When dolomite-type SrSn(BO3)2 (R-3) is calculated with r2SCANh, the static relative permittivity is 9. When SrGa2O4 (P21) is calculated with HSE06, the ΔHf is -2.3 eV atom⁻¹. We ran r2SCAN+U on Rb2KMnO4 (Imm2) and found that its calculated electronic band gap is 2.2 eV. When Eu (Cmme) is calculated with r2SCAN, the ρλ along the worst axis is 167 ×10⁻¹⁶ Ω m². We ran r2SCAN on Bi2SiO5 (Pnma) and found that its electron m* (∥ c) is 1.1 m_0, its electron effective mass me* along the a direction is 1.2 m_0 and its me* along b is 1.3 m_0. We ran r2SCAN+U on AgVO2(TeO3) (Pbcm) and found that its D_calc is 5.43 g/cm^3. When Zn on Se's site in ZnBeSe2 (I-42d) (in the growth that favours it most) is calculated with r2SCAN with HSE06 band edges, the E_f(q = -4, EF = E_VBM) is 16.91 eV. When Sn3Pb5O8 (I4mm) is calculated with PBEsol, the reflectance (589 nm) is 28.15 %, the RI at 589 nm is 3.248, the optical constant k at λ = 589 nm is 0.188, the RI at 193 nm is 1.751 and the optical constant k at λ = 193 nm is 1.474.